WCoP2 (space group P63/mmc) / r2SCAN / vibrational entropy at 50 K: 4.8 J/(mol K) / vibrational entropy at 100 K: 22.4 J/(mol K) / vibrational entropy at 200 K: 62.0 J/(mol K) / vibrational entropy at 298 K: 94.0 J/(mol K) / vibrational entropy at 600 K: 158.4 J/(mol K) / vibrational entropy at 1000 K: 208.0 J/(mol K)